DFT results

HfZrN2 (No. 12) / PET-OMAD-S (machine-learned potential) / cell volume (16 atoms): 185.1 Å³
RbMn4AsSe3 (Cm) / r2SCAN+rVV10 / conventional cell volume (18 atoms): 454.5 Å³
La2FeRuAs2O2 (No. 115) / DFT-r2SCAN / unit cell volume: 145.0 Å³ / number of formula units Z: 1 / volume per atom: 18.13 Å³
V5CuOs4 (No. 123) / DFT-PBEsol / cell volume V (10 atoms): 131.4 Å³
Nb4ZnInC2 (P-6m2) / DFT-r2SCAN / unit-cell volume: 121.5 Å³ / number of atoms in the cell: 8
AgZn3AlTeS4 (No. 1) / DFT-r2SCAN / cell volume V (Z = 1): 219.1 Å³ / volume per atom: 21.91 Å³
MgMoN2 (No. 194) / optB88-vdW / volume of the conventional unit cell: 79.54 Å³ / number of atoms in the cell: 8
InNbO4 (P2/c) / DFT-r2SCAN / cell volume (Z = 2): 145.2 Å³
magnesium orthosilicate (No. 164) / DFT (LDA) / unit cell volume: 141.5 Å³ / number of atoms in the cell: 14
Ga2AlBP4 (R3m) / GFN1-xTB (tight binding) / cell volume (hexagonal axes): 471.4 Å³ / number of formula units Z: 3 / volume per atom: 19.64 Å³
rock-salt indium phosphide / DFT-PBEsol / unit-cell volume (Z = 4): 162.7 Å³ / volume per atom: 20.34 Å³
Ag2ZnSiS4 (Pmn21) / DFT-r2SCAN / unit cell volume (Z = 2): 332.4 Å³
Ag3Cu2 (No. 99) / DFT-PBEsol / unit cell volume: 145.6 Å³ / number of formula units Z: 2
SiMoTa2O8 (No. 115) / DFT-PBE / unit-cell volume (Z = 1): 125.8 Å³
CaAuZn2 (No. 160) / r2SCAN+SOC / cell volume V (hexagonal axes): 254.8 Å³ / number of formula units Z: 3
Ta33Ni7Si8 (No. 97) / DFT-r2SCAN / conventional cell volume (96 atoms): 1536 Å³
Li2BeO2 (No. 122) / PBE0 / cell volume (20 atoms): 154.2 Å³
CaCuSe2 (No. 123) / DFT-PBE / cell volume: 93.54 Å³ / number of atoms in the cell: 4
Ga6BiPO14 (No. 160) / GFN1-xTB (tight binding) / cell volume (hexagonal axes, Z = 3): 824.8 Å³ / volume per atom: 12.50 Å³
alpha-iron tetraphosphide / DFT (LDA) / unit cell volume (30 atoms): 413.7 Å³
vacancy-ordered double perovskite cesium tellurium chloride (No. 225) / r2SCAN+rVV10 / conventional cell volume: 1117 Å³ / number of formula units Z: 4
HfSnSe (No. 129) / DFT-r2SCAN / volume of the conventional unit cell (6 atoms): 130.1 Å³ / volume per atom: 21.69 Å³
HfZr3N2 (No. 38) / DFT-r2SCAN / unit cell volume: 191.2 Å³ / number of formula units Z: 2
TiNiGe (No. 129) / DFT-r2SCAN / cell volume V: 83.66 Å³ / number of formula units Z: 2 / volume per atom: 13.94 Å³
ScRhGe (No. 62) / DFT-r2SCAN / conventional cell volume (12 atoms): 199.7 Å³ / volume per atom: 16.64 Å³
Ta3As5 (Pmmm) / DFT-r2SCAN / unit cell volume: 136.4 Å³ / number of atoms in the cell: 8 / volume per atom: 17.05 Å³
HfTiGe2 (No. 65) / DFT-PBEsol / conventional cell volume: 135.2 Å³ / number of formula units Z: 2
barium pernitride (No. 15) / DFT-r2SCAN / volume of the unit cell (Z = 4): 223.0 Å³ / volume per atom: 18.58 Å³
tetragonal scheelite BiVO4 (I41/a) / MS1 / volume of the unit cell: 309.7 Å³ / number of formula units Z: 4
CdTlF6 (No. 148) / DFT-r2SCAN (remark: doubtful) / unit cell volume (hexagonal axes, 24 atoms): 401.1 Å³ / volume per atom: 16.71 Å³
GaAl3Sb3As (No. 25) / BEEF-vdW / conventional cell volume (8 atoms): 230.6 Å³ / volume per atom: 28.82 Å³
MgHgSi2Sb4 (No. 82) / DFT-r2SCAN / cell volume: 482.6 Å³ / number of formula units Z: 2